According to r²SCAN, a neutral nitrogen vacancy (V<sub>N</sub>) in Hf<sub>3</sub>TaN<sub>2</sub> [No. 11] (under nitrogen-rich conditions) has a formation enthalpy of 3.78 eV.